Calculated properties

## monoclinic hafnium oxide (P2₁/c), nitrogen interstitial complexed with a titanium substitutional on hafnium (Nᵢ–Ti_Hf)
DFT (r2SCAN) results
remark: Ti_Hf–N_i can rearrange into a lower defect; N_i can rearrange into a lower defect
complex binding energy ((Ti_Hf-Nᵢ)³⁺ formed from Ti_Hf⁰ + Nᵢ³⁺, positive if bound): 0.81 eV
complex binding energy ((Ti_Hf-Nᵢ)²⁺ formed from Ti_Hf⁰ + Nᵢ²⁺, positive if bound): 0.51 eV
complex binding energy ((Ti_Hf-Nᵢ)⁺ formed from Ti_Hf⁰ + Nᵢ⁺, positive if bound): 0.62 eV
complex binding energy ((Ti_Hf-Nᵢ)⁻ formed from Ti_Hf⁰ + Nᵢ⁻, positive if bound): 0.36 eV

## α-quartz SiO2 (P3221), Mg on Si's site next to interstitial K
hybrid DFT (HSE06) results
remark: the host may rearrange around K_i(-1)
complex binding energy (Fermi level at the conduction band minimum, positive if bound): 0.20 eV

## beta-silicon nitride, oxygen substitutional on nitrogen complexed with a carbon substitutional on nitrogen (O_N–C_N)
PBE0 results
complex binding energy ((C_N-O_N)²⁺ formed from C_N⁺ + O_N⁺, positive if bound): -0.51 eV
complex binding energy ((C_N-O_N)⁺ formed from C_N⁰ + O_N⁺, positive if bound): -0.04 eV
complex binding energy ((C_N-O_N)⁰ formed from C_N⁻ + O_N⁺, positive if bound): 0.81 eV

## HZO (Pc), scandium substitutional on hafnium complexed with an aluminum substitutional on hafnium (Sc_Hf–Al_Hf), compositionally ordered alloy
hybrid DFT (HSE06) results
remark: the host may rearrange around Al_Hf–Sc_Hf(+1); the host may rearrange around Al_Hf(+1); the host may rearrange around Sc_Hf(+1)
complex binding energy (Fermi level at the host's own trapped hole's level, positive if bound): 1.31 eV

## monoclinic ZrO2 (P21/c), Mg on Zr's site next to Sr on Zr's site
hybrid DFT (HSE06) results
remark: the host may rearrange around Mg_Zr–Sr_Zr(-2)
complex binding energy ((Mg_Zr-Sr_Zr)²⁻ formed from Mg_Zr⁰ + Sr_Zr²⁻, positive if bound): 1.22 eV

## beta-Ga2O3 (C2/m), Zn on Ga's site next to interstitial Ga
hybrid DFT (HSE06) results
complex binding energy (Fermi level at the host's own trapped hole's level, positive if bound): 1.05 eV
complex binding energy (Fermi level in the middle of the gap, positive if bound): 2.23 eV
complex binding energy (Fermi level at the conduction band minimum, positive if bound): 0.99 eV
complex binding energy (neutral defects, positive if bound): 4.20 eV

## 4H-silicon carbide, scandium substitutional on silicon complexed with an arsenic substitutional on silicon (Sc_Si–As_Si)
hybrid DFT (HSE06) results
complex binding energy ((As_Si-Sc_Si)⁺ formed from As_Si⁺ + Sc_Si⁰, positive if bound): 0.12 eV
complex binding energy ((As_Si-Sc_Si)⁰ formed from As_Si⁺ + Sc_Si⁻, positive if bound): 0.39 eV

## θ-Al2O3 (C2/m), Ga on Al's site next to interstitial H
hybrid DFT (HSE06) results
complex binding energy (Fermi level at the valence band maximum, positive if bound): 0.05 eV
complex binding energy (Fermi level in the middle of the gap, positive if bound): 0.05 eV
complex binding energy (Fermi level at the conduction band minimum, positive if bound): 0.07 eV
complex binding energy (neutral defects, positive if bound): 0.01 eV